First-principles data

| Compound | Symmetry | Theory | Remark | Highest phonon wavenumber at q = 0 (without LO–TO splitting) [cm-1] |
|---|---|---|---|---|
| InGaB2N4 | Amm2 | r2SCAN meta-GGA | without LO-TO splitting | 944 |